Calculated properties

SrGaH5 (Pnma), at 300 K by r2SCAN → CV 1.71 MJ/(m³ K)